formula	symmetry	system	theory	ε_∞ (scissor-corrected to the HSE06 gap)	ε_static (E_g widened to the HSE06 value)
BaZn2P2	P-3m1	carriers: electrons	PBEsol, with the gap widened to HSE06's	11.0	22.3